Computed values

crystal & symmetry & method & result \\
\hline
Cu$_{4}$As & I4/m & r2SCAN meta-GGA & elastic tensor component C$_{16}$ -8.4 GPa \\
Ti$_{2}$HfMg$_{3}$N$_{6}$ & C2/m & r2SCAN meta-GGA & elastic tensor component C$_{11}$ 486 GPa; elastic tensor component C$_{12}$ 105 GPa; elastic tensor component C$_{13}$ 71.4 GPa; elastic tensor component C$_{22}$ 482 GPa; elastic tensor component C$_{23}$ 71.5 GPa; elastic tensor component C$_{33}$ 422 GPa \\
CuSb6O8(SO4)2 & P-1 & r2SCAN+rVV10 & elastic tensor component C$_{44}$ 15.4 GPa; elastic tensor component C$_{55}$ 20.0 GPa; elastic tensor component C$_{66}$ 34.6 GPa; elastic tensor component C$_{14}$ -2.7 GPa; elastic tensor component C$_{15}$ -6.9 GPa; elastic tensor component C$_{16}$ -4.1 GPa \\
Co$_{5}$MoTi$_{6}$ & Immm & r2SCAN meta-GGA & elastic tensor component C$_{11}$ 274 GPa; elastic tensor component C$_{12}$ 94.1 GPa; elastic tensor component C$_{13}$ 110 GPa; elastic tensor component C$_{22}$ 293 GPa; elastic tensor component C$_{23}$ 94.0 GPa; elastic tensor component C$_{33}$ 273 GPa \\
Cu$_{5}$Rh & C2/m & r2SCAN meta-GGA & elastic tensor component C$_{11}$ 261 GPa; elastic tensor component C$_{12}$ 162 GPa; elastic tensor component C$_{13}$ 117 GPa; elastic tensor component C$_{22}$ 218 GPa; elastic tensor component C$_{23}$ 153 GPa; elastic tensor component C$_{33}$ 267 GPa \\
Zn$_{3}$Pt$_{2}$Mg$_{2}$ & C2/m & r2SCAN meta-GGA & elastic tensor component C$_{44}$ 52.7 GPa; elastic tensor component C$_{55}$ 30.4 GPa; elastic tensor component C$_{66}$ 34.5 GPa; elastic tensor component C$_{15}$ -0.3 GPa; elastic tensor component C$_{25}$ 9.9 GPa; elastic tensor component C$_{35}$ 18.5 GPa \\
AgKF$_{5}$ & C2/m & r2SCAN meta-GGA & elastic tensor component C$_{46}$ -2.1 GPa \\
InBa$_{2}$TeO$_{6}$ & Fm$\bar{3}$m & r2SCAN meta-GGA & elastic tensor component C$_{11}$ 246 GPa; elastic tensor component C$_{12}$ 82.5 GPa; elastic tensor component C$_{44}$ 74.8 GPa \\
B2 ZnSc & Pm$\bar{3}$m & r2SCAN meta-GGA & elastic tensor component C$_{11}$ 119 GPa; elastic tensor component C$_{12}$ 64.2 GPa; elastic tensor component C$_{44}$ 75.5 GPa \\
La5Te5S2 & C2/m & r2SCAN+rVV10 & elastic tensor component C$_{46}$ -4.6 GPa \\
MnV$_{3}$Ta$_{2}$ & R$\bar{3}$m & r2SCAN meta-GGA & elastic tensor component C$_{11}$ 348 GPa; elastic tensor component C$_{12}$ 150 GPa; elastic tensor component C$_{13}$ 175 GPa; elastic tensor component C$_{33}$ 365 GPa; elastic tensor component C$_{44}$ 108 GPa; elastic tensor component C$_{14}$ 10.4 GPa \\
Hf2Al3Ge3 & P-4m2 & r2SCAN meta-GGA & elastic tensor component C$_{11}$ 210 GPa; elastic tensor component C$_{12}$ 102 GPa; elastic tensor component C$_{13}$ 54.5 GPa; elastic tensor component C$_{33}$ 183 GPa; elastic tensor component C$_{44}$ 14.0 GPa; elastic tensor component C$_{66}$ 89.7 GPa \\